With r²SCAN, we obtain for Ge2 Sb1 Y5 (space group I4/mcm) an Y 4d partial density of states at the Fermi level per eV per Y atom of 0.87, a Ge 4s partial density of states at the Fermi level per eV per Ge atom of 0.010, a Ge 4p partial density of states at the Fermi level per eV per Ge atom of 0.19, a Sb 5s partial density of states at the Fermi level per eV per Sb atom of 0.007 and a Sb 5p partial density of states at the Fermi level per eV per Sb atom of 0.061.